Simulation summary

HfV2O7 (Pa-3) by r2SCAN+U => volume of the conventional unit cell (Z = 4) 699.2 Å³